Crystal; Symmetry; Functional; Result
SrAs2O6; C2/c; r2SCAN; "n(As 4s) per atom summed over filled states 0.6; VBM-referenced center of mass of the occupied As 4s partial DOS -9.12 eV; n(As 4p) per atom summed over filled states 1.2; VBM-referenced center of mass of the occupied As 4p partial DOS -5.18 eV; n(O 2p) per atom summed over filled states 5.0; VBM-referenced center of mass of the occupied O 2p partial DOS -2.63 eV"
Y7Rh6Sn23; P-3m1; r2SCAN; "n(Sn 5p) per atom summed over filled states 2.6; Sn 5p-band center vs. EF (occupied states) -3.21 eV"
orthorhombic MgAg14Al; Amm2; r2SCAN; "n(Ag 4d) per atom summed over filled states 9.9; Ag 4d-band center vs. EF (occupied states) -4.91 eV; n(Al 3p) per atom summed over filled states 2.9; Al 3p-band center vs. EF (occupied states) -3.25 eV"
orthorhombic GdPtGe2; Immm; r2SCAN; "n(Ge 4s) per atom summed over filled states 1.4; Ge 4s-band center vs. EF (occupied states) -9.15 eV; n(Ge 4p) per atom summed over filled states 2.8; Ge 4p-band center vs. EF (occupied states) -3.64 eV"